Calculated properties

Calculations on L12-ordered Au3Cu with DFT-PBEsol (remark: without LO-TO splitting) yield an ω_max(Γ) of 167 cm-1. Calculations on C5H5ON3 (P-1, triclinic) with r2SCAN+rVV10 yield a m_e* (7° from [100]) of 1.2 m_0, a conduction-band effective mass at 19° to the b direction of 3.9 m_0 and an electron effective mass m_e* at 17° from the (001) normal of 11 m_0. Calculations on Ta2IrTe6 (C2/m, monoclinic) with r2SCAN+rVV10 yield an elastic stiffness constant C46 of 3.9 GPa. Calculations on Ca-Si-O glass (cation ratio Ca:Si = 50:50) with r2SCAN+rVV10 (remark: a learned potential made the glass) yield a mass density ρ_m of 2.82 g/cm3. Calculations on positive charge carriers (holes) in BaGa2GeSe6 (P1, triclinic) with r2SCAN + spin-orbit coupling yield a highest power factor normalised by the relaxation time at room temperature of 15 ×10¹⁰ W/(m K² s), a highest power factor normalised by the relaxation time at 600 K of 27 ×10¹⁰ W/(m K² s) and a highest power factor normalised by the relaxation time at 900 K of 32 ×10¹⁰ W/(m K² s). Calculations on TlSbF6 (R-3m, rhombohedral) with DFT-r2SCAN yield a Pugh's ductility index (B/G) of 2.80, a v_l of 2.39 km/s, a shear-wave speed c_s of 1.18 km/s, an average speed of sound of 1.32 km/s, a Debye temperature θ_D of 154 K and a minimum lattice thermal conductivity κ_min of 0.40 W/mK. With DFT-r2SCAN, we obtain for A-type Tm2SiO5 (absolute temperature 600 K) a phonon frequency below which 50% of the heat is carried of 52 cm-1 and a phonon frequency below which 90% of the heat is carried of 257 cm-1. Calculations on Tl2MgSnSe4 (I-42m, tetragonal) with r2SCAN+rVV10 shifted to the HSE06 gap yield a refractive index in the long-wavelength limit of 2.86, an ε_∞ of 8.17, an optical constant n at 589 nm of 3.31, a static electronic birefringence of 0.071, a birefringence value (Δn) at λ = 589 nm of 0.048 and an energy at which direct absorption first reaches 1 per micrometre of 2.22 eV.